DFT results

compound & space group & functional & result \\
\hline
Na3Sc3PuS8 & R-3m & r2SCAN & unsigned quadrupole coupling constant (QCC) of Sc 3.81 MHz; highest Sc NQR frequency 0.816 MHz \\
Mg(IO3)2·4H2O & P21/c & r2SCAN+rVV10 & unsigned quadrupole coupling constant (QCC) of I 918 MHz; highest I NQR frequency 274 MHz \\
CaLa2Pd4Al3 & #115 & r2SCAN & unsigned quadrupole coupling constant (QCC) of La 29.3 MHz; highest La NQR frequency 5.82 MHz \\
HfZrAuN & #63 & r2SCAN & unsigned quadrupole coupling constant (QCC) of Zr 7.18 MHz; highest Zr NQR frequency 2.03 MHz; N-site V_zz -0.51 ×10²¹ V/m²; unsigned quadrupole coupling constant (QCC) of N 0.255 MHz; highest N NQR frequency 0.197 MHz \\
Ca3Mg3Zn2 & P-62m & r2SCAN & unsigned quadrupole coupling constant (QCC) of Mg 7.04 MHz; highest Mg NQR frequency 2.05 MHz; Zn-site V_zz 2.79 ×10²¹ V/m²; asymmetry parameter η of the Zn EFG tensor 0.00; unsigned quadrupole coupling constant (QCC) of Zn 8.23 MHz; highest Zn NQR frequency 2.47 MHz \\
C7H6ClFO3S & #14 & r2SCAN+rVV10 & unsigned quadrupole coupling constant (QCC) of Cl 72.0 MHz; highest Cl NQR frequency 36.1 MHz; F-site V_zz 27.5 ×10²¹ V/m²; asymmetry parameter η of the F EFG tensor 0.18 \\
SrNiIrP2 & #119 & r2SCAN & unsigned quadrupole coupling constant (QCC) of Ni 14.9 MHz; highest Ni NQR frequency 7.47 MHz; P-site V_zz -1.04 ×10²¹ V/m²; asymmetry parameter η of the P EFG tensor 0.37 \\
NiAlAtO6 & #102 & r2SCAN+U & unsigned quadrupole coupling constant (QCC) of Al 2.57 MHz; highest Al NQR frequency 0.770 MHz; At-site V_zz 7.00 ×10²¹ V/m²; asymmetry parameter η of the At EFG tensor 0.67 \\
HfTi2NiPd3As4 & Pm & r2SCAN & unsigned quadrupole coupling constant (QCC) of Ni 7.14 MHz; highest Ni NQR frequency 3.97 MHz \\
Cs2Li2SrBr6 & #12 & r2SCAN+rVV10 & unsigned quadrupole coupling constant (QCC) of Li 0.231 MHz; highest Li NQR frequency 0.115 MHz; Sr-site V_zz -2.49 ×10²¹ V/m²; asymmetry parameter η of the Sr EFG tensor 0.14; unsigned quadrupole coupling constant (QCC) of Sr 18.4 MHz; highest Sr NQR frequency 3.06 MHz \\
NaBaFeH6 & #216 & r2SCAN & unsigned quadrupole coupling constant (QCC) of H 0.061 MHz; highest H NQR frequency 0.050 MHz \\
NiCrN2 & I-42d & r2SCAN & unsigned quadrupole coupling constant (QCC) of Cr 3.62 MHz; highest Cr NQR frequency 1.81 MHz; N-site V_zz -1.35 ×10²¹ V/m²; asymmetry parameter η of the N EFG tensor 0.67; unsigned quadrupole coupling constant (QCC) of N 0.669 MHz; highest N NQR frequency 0.614 MHz \\
LiTl3Th2Te6 & #12 & r2SCAN+rVV10 & unsigned quadrupole coupling constant (QCC) of Th 90.0 MHz; highest Th NQR frequency 26.8 MHz \\
Rb2Ni(SeO4)2·6H2O & P21/c & r2SCAN+U & unsigned quadrupole coupling constant (QCC) of Ni 11.4 MHz; highest Ni NQR frequency 5.76 MHz; Se-site V_zz -1.37 ×10²¹ V/m²; asymmetry parameter η of the Se EFG tensor 0.85 \\
Rb4K2BiSb & #187 & r2SCAN+rVV10 & unsigned quadrupole coupling constant (QCC) of Sb 31.7 MHz; highest Sb NQR frequency 9.52 MHz \\
BaHg2O2Cl2 & #127 & r2SCAN & unsigned quadrupole coupling constant (QCC) of O 7.44 MHz; highest O NQR frequency 2.11 MHz \\
Sr2Au6ZnGe & #12 & r2SCAN & unsigned quadrupole coupling constant (QCC) of Zn 17.3 MHz; highest Zn NQR frequency 5.14 MHz; Ge-site V_zz -6.17 ×10²¹ V/m²; unsigned quadrupole coupling constant (QCC) of Ge 29.3 MHz; highest Ge NQR frequency 4.87 MHz \\
NaLiTl2Cl8 & #82 & r2SCAN+rVV10 & unsigned quadrupole coupling constant (QCC) of Li 0.074 MHz; highest Li NQR frequency 0.037 MHz \\
Rb3NaZn2F8 & #164 & r2SCAN & unsigned quadrupole coupling constant (QCC) of Zn 12.4 MHz; highest Zn NQR frequency 3.73 MHz \\
Pd4Al3Ge & #146 & r2SCAN & unsigned quadrupole coupling constant (QCC) of Ge 25.7 MHz; highest Ge NQR frequency 4.29 MHz \\
CsBC3ClF9 & P213 & r2SCAN & unsigned quadrupole coupling constant (QCC) of B 1.72 MHz; highest B NQR frequency 0.861 MHz; C-site V_zz -5.59 ×10²¹ V/m²; asymmetry parameter η of the C EFG tensor 0.01; Cl-site V_zz 21.4 ×10²¹ V/m²; asymmetry parameter η of the Cl EFG tensor 0.00 \\
InNb3S6 & #193 & r2SCAN & unsigned quadrupole coupling constant (QCC) of S 6.97 MHz; highest S NQR frequency 3.56 MHz \\
LaMgAuSi2 & #119 & r2SCAN & unsigned quadrupole coupling constant (QCC) of Mg 4.48 MHz; highest Mg NQR frequency 1.34 MHz; Si-site V_zz -3.47 ×10²¹ V/m² \\
Ba6SbS2Cl3 & #12 & r2SCAN+rVV10 & unsigned quadrupole coupling constant (QCC) of S 2.14 MHz; highest S NQR frequency 1.07 MHz \\
Rb2ThI2Cl4 & I4/mmm & r2SCAN+rVV10 & unsigned quadrupole coupling constant (QCC) of Th 2136 MHz; highest Th NQR frequency 641 MHz; I-site V_zz 4.02 ×10²¹ V/m²; asymmetry parameter η of the I EFG tensor 0.00; unsigned quadrupole coupling constant (QCC) of I 66.9 MHz; highest I NQR frequency 20.1 MHz \\
CsCrP2Se6S & #5 & r2SCAN+rVV10 & unsigned quadrupole coupling constant (QCC) of S 33.9 MHz; highest S NQR frequency 18.1 MHz \\
Ir2MoGa & #123 & r2SCAN & unsigned quadrupole coupling constant (QCC) of Ga 10.3 MHz; highest Ga NQR frequency 5.15 MHz \\
UIrB3 & #194 & r2SCAN & unsigned quadrupole coupling constant (QCC) of B 0.761 MHz; highest B NQR frequency 0.434 MHz \\
KCaPSe4 & #11 & r2SCAN+rVV10 & unsigned quadrupole coupling constant (QCC) of Ca 1.55 MHz; highest Ca NQR frequency 0.310 MHz; P-site V_zz -0.50 ×10²¹ V/m²; asymmetry parameter η of the P EFG tensor 0.51 \\
TaCoP & #62 & r2SCAN & unsigned quadrupole coupling constant (QCC) of Co 17.0 MHz; highest Co NQR frequency 3.53 MHz; P-site V_zz 1.86 ×10²¹ V/m²; asymmetry parameter η of the P EFG tensor 0.08 \\
LaCo2Al & #194 & r2SCAN & unsigned quadrupole coupling constant (QCC) of Co 65.8 MHz; highest Co NQR frequency 14.1 MHz; Al-site V_zz 4.52 ×10²¹ V/m²; asymmetry parameter η of the Al EFG tensor 0.00; unsigned quadrupole coupling constant (QCC) of Al 16.0 MHz; highest Al NQR frequency 4.80 MHz \\
CrMnFe14 & #65 & r2SCAN & unsigned quadrupole coupling constant (QCC) of Mn 29.8 MHz; highest Mn NQR frequency 8.38 MHz \\